DFT results

DFT-PBEsol gives B5As2Sb3 (Imm2) a speed of sound (longitudinal, polycrystalline) of 6.498 km/s, a polycrystalline transverse sound velocity of 4.105 km/s and a Debye temperature from elastic wave velocities of 533.2 K.